DFT results

compound  space group  functional  remark  result
Sr2RuZnO6  I4/m, No. 87  r2SCAN+D3(BJ)-ATM  -  unit-cell volume (20 atoms) 242.6 Å³; volume per atom 12.13 Å³
Ag2GeO3  Cmc21  HSE06  doubtful: it relaxed to a cell whose proportions differ from the given one's by over 8%  unit cell volume 361.3 Å³; number of atoms in the cell 24
CdCoOS  P4/nmm, No. 129  r²SCAN  doubtful  unit cell volume (8 atoms) 127.7 Å³; volume per atom 15.97 Å³
Hg2ZnTe3  C2, No. 5  PET-OMat-S (machine-learned potential)  -  unit cell volume 380.7 Å³; number of atoms in the cell 12
AlB2-type zirconium boride  -  LAK  -  unit cell volume 31.38 Å³; number of atoms in the cell 3
Ca2BiSb2  Immm, No. 71  r²SCAN  -  unit cell volume (Z = 2) 304.8 Å³; volume per atom 30.48 Å³
beta-YPS  C2/m, No. 12  r²SCAN  -  volume of the conventional unit cell (22 atoms) 286.7 Å³; volume per atom 13.03 Å³
TaNb2WGe4  R3m  PET-OMAD-S (machine-learned potential)  -  unit cell volume (hexagonal axes) 416.1 Å³; number of formula units Z 3
potassium hexaboride  Pm-3m, No. 221  r²SCAN  -  cell volume 74.62 Å³; number of atoms in the cell 7
ThSi2-type YSi2  I41/amd  LDA  -  unit-cell volume 219.2 Å³; number of atoms in the cell 12; volume per atom 18.27 Å³
Lu2CoGe2  C2/m, No. 12  r²SCAN  -  unit cell volume 366.8 Å³; number of atoms in the cell 20
RhPt  P4/mmm  PBEsol  -  unit cell volume (2 atoms) 28.48 Å³; volume per atom 14.24 Å³